hexagonal cesium lead carbonate fluoride (space group P-6m2, #187); r²SCAN; cell volume (Z = 1) 126.6 Å³; volume per atom 18.08 Å³
monoclinic sodium hexachlorotitanate(III) (space group P2₁/c, #14); r²SCAN; cell volume (Z = 2) 457.8 Å³; volume per atom 22.89 Å³
Hg3STe2 (space group Cc); B3PW91; cell volume 777.4 Å³; number of formula units Z 4
orthorhombic Fe₄Co₅Pd (space group Cmmm, #65); SevenNet-0 (machine-learned potential) (remark: doubtful: it relaxed to a cell whose proportions differ from the given one's by over 8%); cell volume 237.2 Å³; number of formula units Z 2
trigonal ordered Mg₀.₅Cd₀.₅S (space group P3m1, #156); PET-MAD-S 1.6+D3(BJ) (machine-learned potential); cell volume (4 atoms) 94.56 Å³
KAu3Ga4 (space group P4/mmm); r²SCAN; cell volume (Z = 1) 169.7 Å³; volume per atom 21.21 Å³
cubic Na₂YAgBr₆ (space group Fm-3m, #225); GGA-PBEsol; cell volume (Z = 4) 1317 Å³; volume per atom 32.94 Å³
monoclinic Na₃YIn₂S₆ (space group C2/m, #12); GGA-PBEsol; cell volume 509.8 Å³; number of atoms in the cell 24
La2Zn3Al (space group P6/mmm); r²SCAN; cell volume 282.2 Å³; number of atoms in the cell 12
Ti2ZnN (space group Cmcm); DFT-LDA; cell volume (Z = 4) 192.2 Å³
rhombohedral ordered Cd₀.₂Zn₀.₈S₀.₈Te₀.₂ (space group R3m, #160); r2SCAN+rVV10; cell volume (hexagonal axes) 663.6 Å³; number of atoms in the cell 30
HfTiNbN3 (space group P3m1); MACE-MPA-0 (machine-learned potential); cell volume 64.59 Å³; number of formula units Z 1